[r²SCAN] O8SSb6 in R-3: conventional cell volume (hexagonal axes, 45 atoms) = 781.7 Å³, volume per atom = 17.37 Å³
[r²SCAN] Pd2Ra2Tl in Immm: conventional cell volume (Z = 2) = 304.1 Å³
[r²SCAN] Hf2NbOZr in P4/mmm: conventional cell volume (5 atoms) = 88.50 Å³
[GGA-PBEsol] 2H-carborundum: conventional cell volume = 41.43 Å³, number of formula units Z = 2
[rev-vdW-DF2] hexagonal yttrium oxide sulfide: conventional cell volume (Z = 1) = 81.65 Å³, volume per atom = 16.33 Å³
[PET-OMAD-S (machine-learned potential)] As2Ga4InSb3 in R3m: conventional cell volume (hexagonal axes) = 819.5 Å³, number of formula units Z = 3
[MACE-MPA-0 (machine-learned potential)] γ′-AlPt3: conventional cell volume (4 atoms) = 60.38 Å³, volume per atom = 15.09 Å³
[r²SCAN] CuF7Na2Sc in Pnma: conventional cell volume = 551.3 Å³, number of formula units Z = 4
[r2SCAN+rVV10] InPt2S3 in P-3m1: conventional cell volume = 227.4 Å³, number of formula units Z = 2, volume per atom = 18.95 Å³
[r²SCAN] Si4TiZr in Pm: conventional cell volume = 92.98 Å³, number of formula units Z = 1, volume per atom = 15.50 Å³
[GGA-PBEsol] YNbSn in P4/nmm: conventional cell volume = 139.0 Å³, number of formula units Z = 2
[PET-OMat-S (machine-learned potential)] lithium zinc nitride in P4/nmm: conventional cell volume (Z = 2) = 62.92 Å³, volume per atom = 10.49 Å³
[PET-OMat-S (machine-learned potential)] AlAs2Ga3N2 in P3m1: conventional cell volume = 135.4 Å³, number of formula units Z = 1
[revTPSS] rocksalt scandium mononitride in Fm-3m: conventional cell volume (Z = 4) = 91.94 Å³
[optB88-vdW] 1T-platinum(IV) sulfide: conventional cell volume = 56.94 Å³, number of formula units Z = 1
[r²SCAN] CoIr3Ti4 in Cmmm: conventional cell volume = 233.4 Å³, number of formula units Z = 2
[rev-vdW-DF2] GeInSbTe4 in R3m: conventional cell volume (hexagonal axes) = 650.7 Å³, number of formula units Z = 3
[GGA-PBE] Cr3Mn3Ga2C2 in R-3m: conventional cell volume (hexagonal axes) = 344.1 Å³, number of atoms in the cell = 30
[r2SCAN+rVV10] AlBeInTe4 in I-4: conventional cell volume (14 atoms) = 425.0 Å³, volume per atom = 30.36 Å³
[HSE] CrPt6V in P-6m2: conventional cell volume (Z = 1) = 119.4 Å³
[r²SCAN] Hg5Ni3O8 in R-3m: conventional cell volume (hexagonal axes) = 666.7 Å³, number of formula units Z = 3
[HSE] AgCu2PS4 in I-42m: conventional cell volume (Z = 2) = 301.2 Å³
[PBE+U] Ag2F13Na3V2 in C2/m: conventional cell volume (40 atoms) = 529.2 Å³
[GGA-PBEsol] Mg2SeS in P4/mmm: conventional cell volume = 75.32 Å³, number of atoms in the cell = 4, volume per atom = 18.83 Å³